DFT results

A-type lanthanum oxide, native O interstitial paired with Al at the La position / HSE / transition level ε(+/0) measured from the VBM 1.09 eV / transition level ε(+/0) measured down from the CBM 4.21 eV / transition level ε(0/2-) measured from the VBM 1.99 eV / transition level ε(0/2-) measured down from the CBM 3.31 eV
Ba$_{3}$SnTeS$_{4}$ [#63], Te vacancy / r2SCAN+rVV10 with HSE06 band edges (remark: further charges may be stable) / transition level ε(2+/0) measured from the VBM 0.72 eV / transition level ε(2+/0) measured down from the CBM 2.04 eV